Calculated properties

Formula  Symmetry  Functional  Result
rhombohedral O3 Te1 Y3  #148  r2SCAN  mean Bader effective charge Q_B of Y 1.97 e; mean Bader effective charge Q_B of O -1.47 e; mean Bader effective charge Q_B of Te -1.39 e
orthorhombic Gd1 K3 P2  #72  HSE06  calculated minimum vertical gap between the valence and conduction bands 1.73 eV